Simulation summary

r²SCAN run on Ti4Nb3Sn (P4/mmm) (remark: The state that began with all its spins parallel has lost its moments, and lies 31 meV per spin above this order in r2SCAN, which is far less than parallel spins do in the model. So its spins don't follow the model, and none of these values can be relied on) finished: mean spins with what they induce (Ti) = 1.13 μB
r²SCAN run on ordered CdTe₀.₇₅S₀.₂₅ (Pmm2, #25) finished: r2SCAN gap without the coupling = 0.97 eV
r²SCAN run on RbTl₂MgF₅ (Immm, #71) finished: mean Bader charge (Rb) = 0.90 e, mean Bader charge (Tl) = 0.83 e, mean Bader charge (Mg) = 1.79 e, mean Bader charge (F) = -0.87 e
r²SCAN run on Na2Hf2ZrS6 (C2/m) finished: plasma frequency = 3.41 eV, rms Fermi velocity = 5.28 ×10⁵ m/s, resistivity times mean free path = 22.7 ×10⁻¹⁶ Ω m², lowest plasma frequency = 0.93 eV, highest plasma frequency = 4.14 eV, resistivity times mean free path along best axis = 15.4 ×10⁻¹⁶ Ω m²